DFT results

1. Li4NaRbSb2 in R-3m: r2SCAN+rVV10 net magnetic moment 0.00 μB per formula unit